crystal, space group, case, method, remark, result
UBaSi2O8, "Cmcm, orthorhombic", conduction-band electrons, r²SCAN+SOC, "The electrons are so heavy that they may hop rather than move in bands, which the calculation assumes", maximum S²σ/τ at 300 K 0.18 ×10¹⁰ W/(m K² s); maximum S²σ/τ at 600 K 0.15 ×10¹⁰ W/(m K² s); maximum S²σ/τ at 900 K 0.25 ×10¹⁰ W/(m K² s)
rock-salt lanthanum monoarsenide, "Fm-3m, cubic", conduction-band electrons, HSE06+SOC, -, maximum S²σ/τ at 300 K 5.2 ×10¹⁰ W/(m K² s); maximum S²σ/τ at 600 K 17 ×10¹⁰ W/(m K² s); maximum S²σ/τ at 900 K 33 ×10¹⁰ W/(m K² s)
cubic perovskite HgRbF3, "Pm-3m, cubic", valence-band holes, r²SCAN+SOC, "The undoped crystal's own electrons and holes change the coefficient by 10 μV/K or more up to 10¹⁸ per cm³ at 900 K, and the second set's often at heavier doping and lower temperature too. Those values hang on the gap, and on giving electrons and holes the same relaxation time. r2SCAN usually makes a gap too narrow. HSE06 gives these bands a gap of 2.21 eV", maximum S²σ/τ at 300 K 34 ×10¹⁰ W/(m K² s); maximum S²σ/τ at 600 K 63 ×10¹⁰ W/(m K² s); maximum S²σ/τ at 900 K 89 ×10¹⁰ W/(m K² s)
Ba2Nb2O7, Cmc21, electrons, HSE06+SOC, -, maximum power factor divided by relaxation time at 300 K with a Seebeck coefficient magnitude of at least 100 μV/K 5.0 ×10¹⁰ W/(m K² s)